DFT results

monoclinic Ni3Cu3Pt2Fe2 (Pm, No. 6)
functional: PBEsol
cell volume V (Z = 1): 120.7 Å³

monoclinic Hg9Cd3S10Se2 (Pm, No. 6)
functional: PBEsol
conventional cell volume: 622.2 Å³
number of formula units Z: 1